{"formula": "Te2O5", "sg": "P21, monoclinic", "case": "hole carriers", "xc": "r2SCAN with spin–orbit coupling", "absolute Seebeck coefficient S(T = 600 K) at doping level N = 1e+18 cm⁻³ [μV/K]": 756, "absolute Seebeck coefficient S(T = 600 K) at doping level N = 1e+19 cm⁻³ [μV/K]": 558, "absolute Seebeck coefficient S(T = 600 K) at doping level N = 1e+20 cm⁻³ [μV/K]": 360, "absolute Seebeck coefficient S(T = 600 K) at doping level N = 1e+21 cm⁻³ [μV/K]": 164}